Calculated properties

DFT (PBEsol) gives ordered ZrIn0.5Ga0.5 (P4/mmm, tetragonal) a volume of the conventional unit cell of 78.68 Å³ and a number of atoms in the cell of 4.
r²SCAN+rVV10 gives Sr2CuAg (R3m) a volume of the unit cell (hexagonal axes, 12 atoms) of 399.2 Å³.
hybrid DFT (HSE06) predicts that Ba2Li3Ge (R-3m) (remark: doubtful: it relaxed to a cell whose proportions differ from the given one's by over 8%) has a unit cell volume (hexagonal axes) of 537.9 Å³ and a number of atoms in the cell of 18.
DFT (PBEsol) gives B36V17Zr (P6/mmm, hexagonal) a volume of the conventional unit cell (Z = 1) of 421.7 Å³ and a volume per atom of 7.810 Å³.